Simulation summary

We ran PW91 on tetragonal BaTiO3 (space group P4mm, no. 99) and found that its cell volume V is 66.36 Å³ and its number of formula units Z is 1.
When BaAg8Al4 (space group I4/mmm, no. 139) is calculated with r²SCAN, the cell volume V (Z = 2) is 488.8 Å³ and the volume per atom is 18.80 Å³.
We ran SevenNet-l3i5+D3(BJ) (machine-learned potential) on BiTeF (space group P63mc, no. 186) and found that its cell volume V is 158.5 Å³ and its number of formula units Z is 2.
When Ga4Al2As3P3 (space group C2, no. 5) is calculated with LDA, the cell volume V is 508.1 Å³ and the number of atoms in the cell is 24.
We ran PET-OMat-S+D3(BJ) (machine-learned potential) on C17H22B10 (space group P-1, no. 2) and found that its cell volume V is 891.4 Å³ and its number of atoms in the cell is 98.
We ran PET-OMat-S (machine-learned potential) on CuNi3Sn2Bi (space group Cm) and found that its cell volume V is 245.3 Å³ and its number of formula units Z is 2.
We ran LDA on ordered Sn0.5Ge0.25Si0.25 (space group C2, no. 5) and found that its cell volume V is 419.7 Å³, its number of atoms in the cell is 16 and its volume per atom is 26.23 Å³.
When Pd6CuAu2Zn3 (space group Cmmm, no. 65) is calculated with HSE, the cell volume V is 355.6 Å³, the number of formula units Z is 2 and the volume per atom is 14.82 Å³.